cubic LaYCuZn (#216); GGA-PBEsol; c44: 32.66 GPa; direction-averaged Drude plasma frequency: 3.952 eV; direction-averaged ρλ: 13.36 10⁻¹⁶ Ω m²; polycrystalline Poisson's ratio ν (Hill average): 0.312; polycrystalline longitudinal sound velocity: 3.894 km/s; v_t (polycrystal): 2.036 km/s
NbRhPb (F-43m); LDA; c44: 58.01 GPa; polycrystalline Poisson's ratio ν (Hill average): 0.345; polycrystalline longitudinal sound velocity: 4.672 km/s; v_t (polycrystal): 2.271 km/s; Debye temperature derived from elastic moduli: 281.3 K
Ca6NiSb2 (P-62m); SevenNet-l3i5 (machine-learned potential); c44: 15.43 GPa; polycrystalline Poisson's ratio ν (Hill average): 0.302; polycrystalline longitudinal sound velocity: 3.936 km/s; v_t (polycrystal): 2.096 km/s; Debye temperature derived from elastic moduli: 223.1 K
tetragonal Sr4CaCu (#123); GGA-PBEsol; c44: 12.40 GPa; polycrystalline Poisson's ratio ν (Hill average): 0.272; polycrystalline longitudinal sound velocity: 3.075 km/s; v_t (polycrystal): 1.721 km/s; Debye temperature derived from elastic moduli: 166.6 K